Hf₃GeO₈ [P4/mmm, #123]; MACE-MPA-0 (machine-learned potential); unit-cell volume (12 atoms): 126.6 Å³; volume per atom: 10.55 Å³